Calculated properties

Formula, Symmetry, Theory, Result
orthorhombic Rb5IBr4, Immm, r2SCAN+rVV10, average Bader volume of Rb 30.0 Å^3; average Bader volume of I 60.8 Å^3; average Bader volume of Br 49.8 Å^3
tetragonal Ga4IrNi3Ca2, P-4m2, DFT-r2SCAN, average Bader volume of Ca 13.2 Å^3; average Bader volume of Ni 17.0 Å^3; average Bader volume of Ir 23.7 Å^3; average Bader volume of Ga 16.6 Å^3
orthorhombic ZnYCsTe3, Cmcm, r2SCAN+rVV10, average Bader volume of Cs 39.0 Å^3; average Bader volume of Y 16.2 Å^3; average Bader volume of Zn 16.5 Å^3; average Bader volume of Te 47.3 Å^3
T2-Al2MgC2, -, DFT-r2SCAN, average Bader volume of Mg 5.3 Å^3; average Bader volume of Al 4.2 Å^3; average Bader volume of C 21.6 Å^3